DFT results

## YCeRb₂S₄ in #10
r2SCAN+rVV10 results
formation energy: -2.15 eV/atom

## ZrKCsF₆ in #149
PET-MAD-S 1.6 (machine-learned potential) results
formation energy: -3.68 eV/atom

## PtIrNb₆ in #200
LDA results
formation energy: -0.43 eV/atom

## MnRh2Pt6 in C2/m
PBEsol results
remark: not the ground state
formation energy: -0.12 eV/atom